Simulation summary

Crystal & Symmetry & measured & Theory & Result \\
\hline
potassium dititanate (K$_{2}$Ti$_{2}$O$_{5}$) & C2/m & - & r²SCAN & band gap pressure coefficient 2.3 meV/GPa; calculated hydrostatic deformation potential of the gap (dE_g/dlnV) -0.14 eV; calculated V(∂E$_{g}$^dir/∂V) -0.16 eV; bulk modulus under hydrostatic loading 62.7 GPa \\
lutetium stannate (Lu$_{2}$Sn$_{2}$O$_{7}$) & Fd-3m & - & r²SCAN & band gap pressure coefficient 33.8 meV/GPa; calculated hydrostatic deformation potential of the gap (dE_g/dlnV) -6.51 eV; calculated V(∂E$_{g}$^dir/∂V) -6.51 eV; bulk modulus under hydrostatic loading 193 GPa \\
Ti$_{2}$CsCl$_{7}$ & P2/c & - & r²SCAN+U+rVV10 & band gap pressure coefficient -15.9 meV/GPa; calculated hydrostatic deformation potential of the gap (dE_g/dlnV) 0.32 eV; calculated V(∂E$_{g}$^dir/∂V) 0.47 eV; relative change in magnetic moment per unit volumetric strain, (dM/M)/(dV/V) 0.07; bulk modulus under hydrostatic loading 20.4 GPa \\
VMgF$_{5}$ & C2/c & - & r²SCAN+U & band gap pressure coefficient -6.4 meV/GPa; calculated hydrostatic deformation potential of the gap (dE_g/dlnV) 0.57 eV; calculated V(∂E$_{g}$^dir/∂V) 0.57 eV; relative change in magnetic moment per unit volumetric strain, (dM/M)/(dV/V) 0.08; bulk modulus under hydrostatic loading 88.8 GPa \\
Ti$_{2}$PbO$_{6}$ & C2/m & - & r²SCAN & band gap pressure coefficient 31.1 meV/GPa; calculated hydrostatic deformation potential of the gap (dE_g/dlnV) -4.91 eV; calculated V(∂E$_{g}$^dir/∂V) -5.54 eV; bulk modulus under hydrostatic loading 158 GPa \\
MgS & P63mc & MgS (Fm-3m): bulk modulus = 78.9 GPa & r²SCAN & band gap pressure coefficient 88.0 meV/GPa; calculated hydrostatic deformation potential of the gap (dE_g/dlnV) -5.27 eV; calculated V(∂E$_{g}$^dir/∂V) -5.27 eV; bulk modulus under hydrostatic loading 59.9 GPa \\
In$_{2}$FeO$_{4}$ & I4$_{1}$/amd & - & r²SCAN+U & band gap pressure coefficient 2.8 meV/GPa; calculated hydrostatic deformation potential of the gap (dE_g/dlnV) -0.43 eV; calculated V(∂E$_{g}$^dir/∂V) -0.63 eV; relative change in magnetic moment per unit volumetric strain, (dM/M)/(dV/V) 0.02; bulk modulus under hydrostatic loading 154 GPa \\
Cd$_{5}$B$_{3}$O$_{9}$F & Cm & - & r²SCAN & band gap pressure coefficient 36.6 meV/GPa; calculated hydrostatic deformation potential of the gap (dE_g/dlnV) -4.03 eV; calculated V(∂E$_{g}$^dir/∂V) -3.11 eV; bulk modulus under hydrostatic loading 110 GPa \\
C$_{13}$H$_{18}$O$_{2}$ & P-1 & - & r²SCAN+rVV10 & band gap pressure coefficient -39.6 meV/GPa; calculated hydrostatic deformation potential of the gap (dE_g/dlnV) 0.51 eV; calculated V(∂E$_{g}$^dir/∂V) 0.51 eV; bulk modulus under hydrostatic loading 12.9 GPa \\
Rb2ZnH4 & Pnma & - & r²SCAN & band gap pressure coefficient 92.4 meV/GPa; calculated hydrostatic deformation potential of the gap (dE_g/dlnV) -1.57 eV; calculated V(∂E$_{g}$^dir/∂V) -0.70 eV; bulk modulus under hydrostatic loading 17.0 GPa \\
PbBaTeO$_{6}$ & P312 & - & r²SCAN & band gap pressure coefficient 46.2 meV/GPa; calculated hydrostatic deformation potential of the gap (dE_g/dlnV) -3.54 eV; calculated V(∂E$_{g}$^dir/∂V) -3.42 eV; bulk modulus under hydrostatic loading 76.6 GPa \\
LaAlWO6 & P312 & - & r²SCAN & band gap pressure coefficient 1.9 meV/GPa; calculated hydrostatic deformation potential of the gap (dE_g/dlnV) -0.28 eV; calculated V(∂E$_{g}$^dir/∂V) -0.28 eV; bulk modulus under hydrostatic loading 149 GPa \\
Li2ZnMn3O8 & P213 & - & r²SCAN+U & band gap pressure coefficient 14.3 meV/GPa; calculated hydrostatic deformation potential of the gap (dE_g/dlnV) -2.04 eV; calculated V(∂E$_{g}$^dir/∂V) -2.05 eV; relative change in magnetic moment per unit volumetric strain, (dM/M)/(dV/V) 0.33; bulk modulus under hydrostatic loading 142 GPa \\
Ti$_{2}$HfSr$_{3}$O$_{9}$ & P-3m1 & - & r²SCAN & band gap pressure coefficient 14.7 meV/GPa; calculated hydrostatic deformation potential of the gap (dE_g/dlnV) -2.68 eV; calculated V(∂E$_{g}$^dir/∂V) -3.03 eV; bulk modulus under hydrostatic loading 182 GPa \\
In$_{4}$CaSe$_{7}$ & Pmn2$_{1}$ & - & r²SCAN+rVV10 & band gap pressure coefficient -38.1 meV/GPa; calculated hydrostatic deformation potential of the gap (dE_g/dlnV) 0.71 eV; calculated V(∂E$_{g}$^dir/∂V) 0.73 eV; bulk modulus under hydrostatic loading 18.7 GPa \\
BiYK$_{2}$Te$_{4}$ & P2/m & - & r²SCAN+rVV10 & band gap pressure coefficient 43.1 meV/GPa; calculated hydrostatic deformation potential of the gap (dE_g/dlnV) -1.33 eV; calculated V(∂E$_{g}$^dir/∂V) -1.82 eV; bulk modulus under hydrostatic loading 30.7 GPa \\
SnBSe$_{3}$ & P1 & - & r²SCAN+rVV10 & band gap pressure coefficient -195 meV/GPa; calculated hydrostatic deformation potential of the gap (dE_g/dlnV) 4.21 eV; calculated V(∂E$_{g}$^dir/∂V) 4.19 eV; bulk modulus under hydrostatic loading 21.6 GPa \\
La4Co3RuO12 & P-1 & - & r²SCAN+U & band gap pressure coefficient -22.7 meV/GPa; calculated hydrostatic deformation potential of the gap (dE_g/dlnV) 3.46 eV; calculated V(∂E$_{g}$^dir/∂V) 2.80 eV; relative change in magnetic moment per unit volumetric strain, (dM/M)/(dV/V) 0.40; bulk modulus under hydrostatic loading 152 GPa \\
TiSrGeO$_{5}$ & P2$_{1}$/c & - & r²SCAN & band gap pressure coefficient -5.8 meV/GPa; calculated hydrostatic deformation potential of the gap (dE_g/dlnV) 0.63 eV; bulk modulus under hydrostatic loading 109 GPa \\
gallium(III) telluride (Ga$_{2}$Te$_{3}$) & I4$_{1}$md & - & r²SCAN+rVV10 & band gap pressure coefficient -103 meV/GPa; calculated hydrostatic deformation potential of the gap (dE_g/dlnV) 2.16 eV; calculated V(∂E$_{g}$^dir/∂V) 0.53 eV; bulk modulus under hydrostatic loading 20.9 GPa \\
Ag$_{4}$SO$_{4}$Te & P2$_{1}$3 & - & r²SCAN & band gap pressure coefficient 90.6 meV/GPa; calculated hydrostatic deformation potential of the gap (dE_g/dlnV) -3.98 eV; calculated V(∂E$_{g}$^dir/∂V) -3.11 eV; bulk modulus under hydrostatic loading 43.9 GPa \\
Bi$_{2}$Te$_{7}$Cl$_{8}$ & P-1 & - & r²SCAN+rVV10 & band gap pressure coefficient -8.1 meV/GPa; calculated hydrostatic deformation potential of the gap (dE_g/dlnV) 0.18 eV; calculated V(∂E$_{g}$^dir/∂V) 0.17 eV; bulk modulus under hydrostatic loading 22.4 GPa \\
C$_{2}$H$_{6}$Br$_{2}$S & P2$_{1}$/c & - & r²SCAN+rVV10 & band gap pressure coefficient -32.7 meV/GPa; calculated hydrostatic deformation potential of the gap (dE_g/dlnV) 0.37 eV; calculated V(∂E$_{g}$^dir/∂V) 0.36 eV; bulk modulus under hydrostatic loading 11.2 GPa \\
monoclinic GaSO4F & C2/c, monoclinic & - & r²SCAN & band gap pressure coefficient 117 meV/GPa; calculated hydrostatic deformation potential of the gap (dE_g/dlnV) -8.09 eV; calculated V(∂E$_{g}$^dir/∂V) -8.09 eV; bulk modulus under hydrostatic loading 69.1 GPa \\